Simulation summary

Within r2SCAN+rVV10, CsLiReBr6 in P-31c, trigonal is found to have a unit cell volume (18 atoms) of 634.7 Å³.

Nb3VRh4 in I4/mmm was studied in r²SCAN, where its unit-cell volume equals 241.6 Å³ and its number of formula units Z equals 2.

YCu2Ga2 in Fmmm was studied in PET-OMAD-S (machine-learned potential), where its unit cell volume equals 331.2 Å³, its number of formula units Z equals 4 and its volume per atom equals 16.56 Å³.

Within revPBE, Pb2SrHfO6 in Fm-3m, cubic is found to have a cell volume V of 703.2 Å³ and a number of atoms in the cell of 40.